{"formula": "K₂MnTe₂", "sg": "#72", "xc": "r2SCAN", "volume of the conventional unit cell [Å³]": 728.8, "number of formula units Z": 4}
{"formula": "Ca2FeRuB2", "sg": "P-4m2", "xc": "r2SCAN+rVV10", "cell volume [Å³]": 112.6, "number of formula units Z": 1}
{"formula": "FeAsSb", "sg": "#10", "xc": "PET-OMat-S (machine-learned potential)", "cell volume V [Å³]": 107.6, "number of formula units Z": 2}
{"formula": "KNi3P", "sg": "I4mm", "xc": "r2SCAN+rVV10", "unit-cell volume (Z = 2) [Å³]": 147.1}